Simulation summary

V6O11 [#63] by r²SCAN+U → magnetic moment per atom 0.47 Bohr magnetons per atom
Ta4Rh5, (100) slab, ~8 Å thick ({110} of the parent cubic lattice), outermost Rh replaced by Ru by r2SCAN → vacuum work function 3.84 eV
BaF4(010) surface [#11], top layer BaF4, then BaF4 by r2SCAN → filled surface-state level above Ev 0.42 eV, isotropic surface stress f (tensile positive) 0.7 N/m
CoSeS [Pmn21] by PBEsol → magnetic moment per atom 0.07 Bohr magnetons per atom